Calculated properties

SevenNet-l3i5 (machine-learned potential) run on CdZnAl4O8 in R3m finished: compression modulus = 180 GPa
r²SCAN run on VCrRh2 in P4/mmm finished: average Bader volume per V atom = 9.8 Å^3, average Bader volume per Cr atom = 10.3 Å^3, average Bader volume per Rh atom = 16.9 Å^3
r²SCAN run on amorphous SiO2/largely crystalline HfO2 with an oxide layer of 75% Ca and 25% Na (remark: a learned potential made the glass) finished: ΔVt = -1.138 V, increase in stack thickness = 1.907 angstrom, energy per cation relative to the crystalline oxide = -0.806 eV
r2SCAN+rVV10 run on Tl2Ca2USe6 in C2/m finished: average Bader charge of Tl = 0.59 e, average Bader charge of Ca = 1.49 e, average Bader charge of U = 1.98 e, average Bader charge of Se = -1.02 e
r²SCAN run on CsPb(BF4)Cl2 in P-4m2 finished: distance to the convex hull = 21 meV/atom, energy of cohesion = 4.38 eV per atom, mass per unit volume = 4.14 g/cm³, DFT+SOC formation energy = -2.582 eV per atom
r2SCAN + SOC run on Sr4Zr3O10 in I4/mmm, holes in the valence band finished: largest ratio of power factor to scattering time at 300 K = 13 ×10¹⁰ W/(m K² s), largest ratio of power factor to scattering time at 600 K = 27 ×10¹⁰ W/(m K² s), largest ratio of power factor to scattering time at 900 K = 36 ×10¹⁰ W/(m K² s)
r2SCAN shifted to the HSE06 gap run on Os3Al2Si3 in P-1 finished: long-wavelength refractive index = 3.98, high-frequency relative permittivity = 15.8, n at 589 nm = 4.57, birefringence Δn at long wavelengths = 0.313, refractive-index anisotropy at 589 nm = 0.403, direct absorption edge (α = 1 μm⁻¹) = 1.19 eV
r²SCAN run on MgCu2SbS4 in I-42m, neutral antisite Sb on the Mg sublattice, 32 atoms/cell finished: D(E) averaged from about 0.4 eV below to about 0.4 eV above E_F = 0.312 states/eV per atom
r²SCAN run on Sc5Co2In4 in Pbam finished: compression modulus = 83 GPa
r2SCAN+rVV10 with HSE06 band edges run on CdZn3Se4 in P-4m2, Cd vacancy, in the growth that favours it most finished: formation energy (E_F = E_g/2) = 1.03 eV
r²SCAN run on Ti2Mo2C3 in R3m, on the lattice of Ti2Cr2C3 finished: D(E) averaged from about 0.2 eV below to about 0.2 eV above E_F = 0.492 states/eV per atom
r2SCAN+rVV10 and r2SCAN run on AgMg2GaTe4 in I-42m finished: α_h = 0.581, polaronic binding energy of a hole = 17 meV, averaged LO-phonon energy E_LO = 29 meV
r2SCAN, against HSE06's band edges run on Be2PoTe in I-42d, interstitial H finished: depth of the donor charge transition level from the CBM = 1.78 eV, acceptor energy level E_A measured from the top of the valence band = 0.60 eV, depth of the defect's deepest level from the nearer band edge = 0.60 eV, formation energy of H_i⁺ at the VBM = 1.52 eV
r²SCAN run on Sc2AuGe in P21/m finished: Re(ε) at 633 nm = 2.0, imaginary permittivity ε″ at 633 nm = 19
r2SCAN+rVV10 with HSE06 band edges run on P63/mmc BN(0001) on I41/a BaAu2O4(110) finished: ΔE_v (BN relative to BaAu2O4) = -0.640 eV, ΔE_c (BN relative to BaAu2O4) = 1.87 eV
r²SCAN run on Mg2VGa3 in Cmcm finished: free-carrier plasma frequency = 3.18 eV, r.m.s. Fermi speed = 4.21 ×10⁵ m/s, ρ_0 × λ = 22.6 ×10⁻¹⁶ Ω m², lowest Drude plasma frequency = 2.02 eV, ω_p,max = 4.39 eV, resistivity scaling figure of merit ρλ for the best axis = 13.2 ×10⁻¹⁶ Ω m²
r²SCAN run on CdCo2P2 in I4/mmm, biaxial ε_∥ = +0.75%, (100) plane finished: frequency of the lowest Γ-point optical mode (negative values denote imaginary frequencies) = 111.9 1/cm
r²SCAN run on AlNbO4 in Cmmm, biaxial ε_∥ = +1%, (100) plane finished: elastic strain energy = 3.624 meV/atom, average in-plane stress (tensile positive) = 5.963 GPa
r2SCAN+rVV10 run on RbTlGeS3 in C2/m finished: distance to the convex hull = 0.0 meV/atom, energy of cohesion = 3.57 eV per atom, mass per unit volume = 4.49 g/cm³, DFT+SOC formation energy = -0.796 eV per atom
vdW-DF run on W2P3 in P-6m2 finished: frequency of the lowest Γ-point optical mode (negative values denote imaginary frequencies) = 104.8 1/cm
r2SCAN+rVV10 run on amorphous zirconium hafnium magnesium oxide (Hf/(Zr+Hf+Mg) = 0.36, Mg/(Zr+Hf+Mg) = 0.19) (remark: a learned potential made the glass) finished: mass density ρ_m = 6.730 g/cm³, E-modulus = 145.429 GPa, avg. CN of cations = 6.168, avg. bond length = 2.107 angstrom, ΔE_f = -3.580 eV per atom
r²SCAN run on Ca2Pd4Zn5 in Fmmm finished: elastic constant C44 = 34.4 GPa, elastic constant C55 = 47.0 GPa, elastic constant C66 = 34.7 GPa
SOGGA run on CaPtPdAl2 in P4/nmm, neutral Al monovacancy (5-fold site), 30 atoms/cell finished: D(E) averaged from about 0.4 eV below to about 0.4 eV above E_F = 0.450 states/eV per atom
r²SCAN run on β-Na2ThF6, (10-11) surface, terminated by half a plane of F over F and NaF, from the bulk band edges finished: surface electron affinity = 2.47 eV